{"compound": "(11-20)-oriented SrHgO2 surface", "space_group": "R-3m", "system": "11.5 Å thin film", "method": "BLYP", "surface ionization energy [eV]": 4.2}